First-principles data

According to DFT-PBEsol, the Ti-Cu-Be compound Ti₂CuBe₃ in R3̄m, No. 166 has a unit cell volume (hexagonal axes) of 204.1 Å³ and a number of formula units Z of 3. According to DFT-r2SCAN, LiBaSrPt in F-43m has a unit cell volume of 465.9 Å³, a number of atoms in the cell of 16 and a volume per atom of 29.12 Å³.